Computed values

Q: What does r2SCAN with HSE06 band edges give for F_S in rhombohedral In1 S6 Sc3 (No. 146) (9b site (0.0, 0.69, 0.6), under growth conditions most favorable to the defect) (remark: further charges may be stable)?
A: The defect formation energy E^f for a mid-gap Fermi level is 0.41 eV.

Task: estimate the DFT (r2SCAN) result for CmZn3As3 (R-3).
Answer: Bader basin volume averaged over Cm sites 20.6 Å^3, average Bader volume per Zn atom 14.9 Å^3 and average Bader volume per As atom 28.8 Å^3